formula; space group; system; method; frequency below which heat is carried (50%) [cm-1]; frequency below which heat is carried (90%) [cm-1]
Ba2YFeO5; P21/c; at 300 K; r2SCAN+U; 38; 171